magnesium zirconate (MgZrO$_{3}$) (R3c); DFT (r2SCAN); unit cell volume (hexagonal axes) 344.7 Å³; number of atoms in the cell 30